Calculated properties

| Formula | Symmetry | Functional | Result |
|---|---|---|---|
| PdSrH | P4/mmm | DFT (r2SCAN) | cell volume V 53.13 Å³; number of formula units Z 1 |
| VTaS₅ | P2/m | DFT-PBEsol | cell volume V 281.0 Å³; number of formula units Z 2 |
| ordered Ga₀.₅Al₀.₅Se | P6̄m2 | rev-vdW-DF2 | cell volume V 200.1 Å³; number of atoms in the cell 8 |
| ZnZr₂N | Cmcm | MACE-MPA-0 (machine-learned potential) | cell volume V (Z = 4) 251.5 Å³ |
| ZnGeSe | P3m1 | DFT (r2SCAN) | cell volume V (3 atoms) 58.54 Å³ |
| Bi₂O₂S (bismuth oxysulphide) | Pnnm | DFT (r2SCAN) | cell volume V (Z = 2) 180.6 Å³ |
| GaMn₃ | Pm3̄m | DFT (r2SCAN) | cell volume V 56.52 Å³; number of atoms in the cell 4; volume per atom 14.13 Å³ |
| GaRh₄Mg₂Si | P4/mmm | DFT (r2SCAN) | cell volume V 108.0 Å³; number of formula units Z 1; volume per atom 13.50 Å³ |
| Ni₂Ag₇ | I4/mmm | DFT-PBEsol | cell volume V 273.3 Å³; number of atoms in the cell 18; volume per atom 15.19 Å³ |
| Pd2AuZn | Fm-3m | DFT (r2SCAN) | cell volume V (Z = 4) 244.5 Å³ |
| FeAgCsCl₆ | C2 | r²SCAN+U+rVV10 | cell volume V (Z = 2) 558.4 Å³ |
| rock-salt YAs | Fm-3m | DFT-PBEsol | cell volume V (Z = 4) 190.2 Å³ |
| Al₃GaAs₄ | R3m | DFT-PBEsol | cell volume V (hexagonal axes) 549.1 Å³; number of formula units Z 3; volume per atom 22.88 Å³ |
| 2H-germanium carbide | - | WC | cell volume V (4 atoms) 48.64 Å³; volume per atom 12.16 Å³ |
| Dy₃SrSi₄ | P2₁/m | DFT (r2SCAN) | cell volume V (16 atoms) 364.6 Å³ |
| Mo₃P (trimolybdenum phosphide) | I4̄2m | MACE-MPA-0 (machine-learned potential) | cell volume V 456.6 Å³; number of atoms in the cell 32 |